| Compound | Space group | Theory | Result |
|---|---|---|---|
| Ag2FeTeO6 | P1 | r2SCAN | unit-cell volume 128.8 Å³; number of atoms in the cell 10 |
| Bi<sub>2</sub>Si<sub>2</sub>O<sub>7</sub> | C2/m | r2SCAN | unit-cell volume 305.4 Å³; number of formula units Z 2 |
| TlLaO2 | P-3m1 | r2SCAN | unit-cell volume (8 atoms) 157.5 Å³ |
| Ca<sub>3</sub>LaPd<sub>4</sub>N<sub>4</sub> | P4/mmm | r2SCAN+rVV10 | unit-cell volume (Z = 1) 197.8 Å³ |
| Tl<sub>3</sub>FeF<sub>6</sub> | Fm-3m | PBE+U | unit-cell volume (Z = 4) 781.2 Å³; volume per atom 19.53 Å³ |
| Ni<sub>2</sub>Co<sub>2</sub>PtAl<sub>5</sub> | C2/m | PET-OMat-S (machine-learned potential) | unit-cell volume 249.7 Å³; number of formula units Z 2; volume per atom 12.48 Å³ |
| Na<sub>3</sub>SbO<sub>4</sub> | I-43m | SevenNet-l3i5+D3(BJ) (machine-learned potential) | unit-cell volume (16 atoms) 212.9 Å³ |
| zinc blende ZnTe | - | r2SCAN+SOC | unit-cell volume 228.7 Å³; number of formula units Z 4; volume per atom 28.58 Å³ |
| ScMg<sub>2</sub>Ru | Immm | r2SCAN | unit-cell volume (Z = 2) 146.9 Å³ |
| CdZn<sub>4</sub>Te<sub>5</sub> | Imm2 | PBEsol | unit-cell volume 581.2 Å³; number of formula units Z 2 |
| Cd<sub>2</sub>ZnSTe<sub>2</sub> | Imm2 | MACE-MPA-0 (machine-learned potential) | unit-cell volume (Z = 2) 368.0 Å³; volume per atom 30.66 Å³ |
| BaAgSb | P6<sub>3</sub>/mmc | r2SCAN+rVV10 | unit-cell volume 186.9 Å³; number of formula units Z 2 |
| C<sub>14</sub>H<sub>20</sub>O<sub>8</sub> | C2 | r2SCAN+rVV10 | unit-cell volume (84 atoms) 709.8 Å³; volume per atom 8.450 Å³ |
| Hf3Pt2FeAl3 | P-62m | HSE06 | unit-cell volume 152.4 Å³; number of formula units Z 1 |
| Cu<sub>5</sub>Hg<sub>2</sub>BeGe<sub>2</sub>Te<sub>10</sub> | I-42m | r2SCAN | unit-cell volume 2213 Å³; number of atoms in the cell 80; volume per atom 27.66 Å³ |
| Sc<sub>5</sub>In<sub>6</sub> | Immm | r2SCAN | unit-cell volume 514.4 Å³; number of atoms in the cell 22 |
| B20 CoGe | - | SevenNet-0 (machine-learned potential) | unit-cell volume (Z = 4) 100.6 Å³ |
| Rh2Co3Ni | C2/m | HSE12s | unit-cell volume (12 atoms) 161.4 Å³ |
| CeNI | P4/nmm | LDA+SOC | unit-cell volume (6 atoms) 137.7 Å³ |
| Ag2S | P42/nnm | r2SCAN+D4 | unit-cell volume (6 atoms) 136.6 Å³ |
| Bi<sub>2</sub>O<sub>3</sub> | P-3m1 | r2SCAN | unit-cell volume (5 atoms) 76.60 Å³; volume per atom 15.32 Å³ |
| Sc4Ag2ZnAl | R-3m | PET-OMat-S (machine-learned potential) | unit-cell volume (hexagonal axes, Z = 3) 478.0 Å³; volume per atom 19.92 Å³ |
| Li<sub>7</sub>Ge<sub>2</sub> | Cmmm | PET-OMAD-S (machine-learned potential) | unit-cell volume (36 atoms) 531.0 Å³; volume per atom 14.75 Å³ |
| InGaO<sub>3</sub> | Cmc2<sub>1</sub> | SevenNet-l3i5+D3(BJ) (machine-learned potential) | unit-cell volume 256.0 Å³; number of formula units Z 4; volume per atom 12.80 Å³ |
| As<sub>2</sub>SSe<sub>2</sub> | R-3m | SevenNet-l3i5+D3(BJ) (machine-learned potential) | unit-cell volume (hexagonal axes, 15 atoms) 309.2 Å³ |
| CaGaSiH | P3m1 | LDA | unit-cell volume (4 atoms) 63.77 Å³ |
| Sn2Si5C | P3m1 | PBEsol | unit-cell volume (Z = 1) 164.2 Å³; volume per atom 20.52 Å³ |
| Cs<sub>2</sub>AuAs | Cmcm | PET-MAD-S 1.6 (machine-learned potential) | unit-cell volume (16 atoms) 595.8 Å³; volume per atom 37.24 Å³ |
| OsSbTe | P2<sub>1</sub>/c | PET-MAD-S 1.6 (machine-learned potential) | unit-cell volume (Z = 4) 270.8 Å³ |
| Y<sub>3</sub>CoAl<sub>3</sub>Ge<sub>2</sub> | P-62m | r2SCAN | unit-cell volume (Z = 1) 172.3 Å³; volume per atom 19.15 Å³ |
| BiAgSeS | P3m1 | LDA | unit-cell volume (12 atoms) 297.2 Å³ |
| Hf3ZrNb2N6 | P3m1 | r2SCAN | unit-cell volume 136.1 Å³; number of formula units Z 1 |